First-principles data

formula, functional, theoretical lower sheet's gap [eV], theoretical upper sheet's gap [eV]
CdCl2 on HfSe2, HSE06 with r2SCAN's spin-orbit shift, 1.13, 5.39